Simulation summary

- Zr2Mg (I4/mmm, tetragonal): r²SCAN volume of the conventional unit cell 139.5 Å³, number of atoms in the cell 6
- Sr2Ca2Dy2NiAl2O11 (C2/m): r²SCAN volume of the conventional unit cell 495.2 Å³, number of atoms in the cell 40, volume per atom 12.38 Å³
- Cu2CrSiSe4 (Fmm2): GGA-PBEsol volume of the conventional unit cell (32 atoms) 670.1 Å³, volume per atom 20.94 Å³
- LaPtP (P63/mmc): r²SCAN volume of the conventional unit cell (Z = 2) 127.3 Å³, volume per atom 21.22 Å³
- Au3Cs2 (Immm, orthorhombic): r²SCAN volume of the conventional unit cell 317.0 Å³, number of atoms in the cell 10, volume per atom 31.70 Å³
- PdFeKF6 (P312, trigonal): r2SCAN+U volume of the conventional unit cell (9 atoms) 147.5 Å³
- PtBaO3 (P63cm, hexagonal): r²SCAN volume of the conventional unit cell 464.7 Å³, number of atoms in the cell 30, volume per atom 15.49 Å³
- PtCo (Pm-3m, cubic): MEAM (force field) volume of the conventional unit cell 26.34 Å³, number of formula units Z 1, volume per atom 13.17 Å³